Calculated properties

Rb24La7ReO24 (space group Pm) / r2SCANh (remark: the magnetic order is undecided) / max. atomic moment: 0.53 Bohr magnetons / Js: 0.02 T
Ta2VSe6 (space group C2/m) / r2SCAN+rVV10 / max. atomic moment: 1.94 Bohr magnetons / Js: 0.00 T / abs(P(EF)): 0.00 % / energy advantage of parallel spin alignment over the best alternative arrangement: -98 meV per magnetic atom
Cu3O2(O2) (space group P-1) / r2SCAN+U / max. atomic moment: 0.63 Bohr magnetons / Js: 0.00 T / energy advantage of parallel spin alignment over the best alternative arrangement: -47 meV per magnetic atom
MoGa6Al7Sb7As7 (space group R3) / r2SCAN+rVV10 (remark: the magnetic order is undecided) / max. atomic moment: 1.88 Bohr magnetons / Js: 0.05 T / abs(P(EF)): 98 % / energy advantage of parallel spin alignment over the best alternative arrangement: -1 meV per magnetic atom
Na2SnOsO6 (space group R3) / DFT (r2SCAN) (remark: the magnetic order is undecided) / max. atomic moment: 0.80 Bohr magnetons / Js: 0.00 T
Sr2CuNiCoFeN4 (space group P-1) / DFT (r2SCAN) / max. atomic moment: 2.67 Bohr magnetons / Js: 0.00 T / abs(P(EF)): 0.00 %
U4Os7Si6 (space group I4/mmm) / DFT (r2SCAN) (remark: the magnetic order is undecided) / max. atomic moment: 2.16 Bohr magnetons / Js: 0.32 T / abs(P(EF)): 11 % / energy advantage of parallel spin alignment over the best alternative arrangement: 1 meV per magnetic atom
fingerite (Cu11V6O26) / r2SCAN+U / max. atomic moment: 0.66 Bohr magnetons / Js: 0.00 T / energy advantage of parallel spin alignment over the best alternative arrangement: -19 meV per magnetic atom
FeScGeSe5 (space group P-1) / r2SCAN+rVV10 / max. atomic moment: 3.41 Bohr magnetons / energy advantage of parallel spin alignment over the best alternative arrangement: -284 meV per magnetic atom
Ni6Pt (space group C2/m) / DFT (r2SCAN) / max. atomic moment: 0.85 Bohr magnetons / Js: 0.72 T / abs(P(EF)): 75 % / energy advantage of parallel spin alignment over the best alternative arrangement: 57 meV per magnetic atom
Sc16Co24Ir7As (space group C2/m) / DFT (r2SCAN) / max. atomic moment: 1.68 Bohr magnetons / Js: 0.00 T / abs(P(EF)): 0.00 % / energy advantage of parallel spin alignment over the best alternative arrangement: -10 meV per magnetic atom
NaLi3Rh2O6 (space group C2/m) / DFT (r2SCAN) (remark: the magnetic order is undecided) / max. atomic moment: 0.52 Bohr magnetons / Js: 0.20 T / abs(P(EF)): 100 % / energy advantage of parallel spin alignment over the best alternative arrangement: 4 meV per magnetic atom
Nd2Mn3Cu9As7 (space group P-6) / DFT (r2SCAN) (remark: 4f moments left out; the magnetic order is undecided) / max. atomic moment: 4.12 Bohr magnetons / Js: 0.17 T / abs(P(EF)): 6 % / energy advantage of parallel spin alignment over the best alternative arrangement: -108 meV per magnetic atom
MnOsAl4 (space group P4/mmm) / DFT (r2SCAN) / max. atomic moment: 2.95 Bohr magnetons / Js: 0.00 T / abs(P(EF)): 0.00 % / energy advantage of parallel spin alignment over the best alternative arrangement: -25 meV per magnetic atom
Sc2VTe5 (space group C2/m) / HSE06+D3 (remark: the magnetic order is undecided) / max. atomic moment: 2.09 Bohr magnetons / Js: 0.10 T / energy advantage of parallel spin alignment over the best alternative arrangement: 12 meV per magnetic atom
FeCoAl2 (space group P4/mmm) / DFT (r2SCAN) / max. atomic moment: 1.74 Bohr magnetons / Js: 0.21 T / abs(P(EF)): 56 %